DFT results

r2SCAN+rVV10 with HSE06 band edges predicts that monolayer CdCl2 stacked on monolayer MoSi2N4 has a conduction band discontinuity ΔEc (positive if higher in CdCl2) of -0.00562 eV.

r2SCAN+rVV10 with HSE06 band edges gives monolayer SnSe2 stacked on monolayer CdPSe3 a conduction band discontinuity ΔEc (positive if higher in SnSe2) of -1.179 eV.

r2SCAN+rVV10 with HSE06 band edges predicts that Bi2Te2Se on BiBrTe has a conduction band discontinuity ΔEc (positive if higher in Bi2Te2Se) of -0.457 eV.

r2SCAN+rVV10 with HSE06 band edges gives MoSeTe on PtSe2 a conduction band discontinuity ΔEc (positive if higher in MoSeTe) of 0.551 eV.

r2SCAN+rVV10 with HSE06 band edges gives ZrSSe on Mo0.25W0.75S2 a conduction band discontinuity ΔEc (positive if higher in ZrSSe) of -0.984 eV.

r2SCAN+rVV10 with HSE06 band edges gives monolayer WSeS stacked on monolayer MoxW1−xSe2 (x = 0.75) a conduction band discontinuity ΔEc (positive if higher in WSeS) of -0.230 eV.

r2SCAN+rVV10 with HSE06 band edges gives WSTe on WS2 a conduction band discontinuity ΔEc (positive if higher in WSTe) of 0.777 eV.

r2SCAN+rVV10 with HSE06 band edges predicts that monolayer PtTeS stacked on monolayer HfSeS has a conduction band discontinuity ΔEc (positive if higher in PtTeS) of -0.509 eV.